Computed values

With HSE06+D3, we obtain for Al2SeS [P3m1] a lowest optical phonon at the zone centre (negative if imaginary) of 16.34 cm⁻¹.

With hybrid DFT (HSE06), we obtain for cubic ZrV2O7 [Pa-3] a calculated band gap of 4.05 eV. In the lab, it shows an optical gap of 2.05 eV (ceramic, 298 K, UV-vis absorption).

Calculations on trigonal SrCaNiF6 [P-31c] with hybrid DFT (HSE06) yield a calculated least direct gap of 6.62 eV.

With MACE-MPA-0 (machine-learned potential), we obtain for MgTiZn2 [Fm-3m] a formation energy of -0.11 eV/atom.

Calculations on melilite-type Ho2Be2SiO7 with hybrid DFT (HSE06) (remark: 4f levels left out) yield a calculated least direct gap of 6.92 eV.

With DFT (r2SCAN), we obtain for monoclinic YFeGe2 [P21/m] a shear modulus of 40.1 GPa, a Young's modulus of 105 GPa, a Poisson ratio of 0.31, a density of 6.59 g/cm³, a hydrostatic bulk modulus of 92.9 GPa and a universal anisotropy index of 0.39.

With DFT (r2SCAN), we obtain for hexagonal V4ZnC2Sb [P-6m2] a formation energy of -0.34 eV/atom.

Calculations on Sr2HfO4 [I41/acd] with DFT (r2SCAN) yield a volume of 15.2 Å³/atom.

With DFT (r2SCAN), we obtain for BaRuO3 [P63mc] (+3% biaxial strain in the (10-10) plane, other dimensions held) a density of states within about 0.2 eV of the Fermi level of 0.647 states/eV per atom, an energy relative to the unstrained cell of 14.55 meV/atom and a mean in-plane stress, positive in tension of 5.471 GPa.

Calculations on tetragonal LiCeF5 [I41/a] with DFT (r2SCAN) yield a shear modulus of 32.9 GPa, a Young's modulus of 82.8 GPa, a Poisson ratio of 0.26, a density of 4.54 g/cm³, a hydrostatic bulk modulus of 56.7 GPa and a universal anisotropy index of 1.5.

Calculations on 1T-LiTiS2 [P-3m1] with r²SCAN+rVV10 yield a shear modulus of 50 GPa and a Young's modulus of 118 GPa.

Calculations on trigonal BaGaSnH [P3m1] with DFT (r2SCAN) yield a shear modulus of 32.5 GPa, a Young's modulus of 77.4 GPa, a Poisson ratio of 0.19, a density of 5.59 g/cm³, a hydrostatic bulk modulus of 39.7 GPa and a universal anisotropy index of 1.1.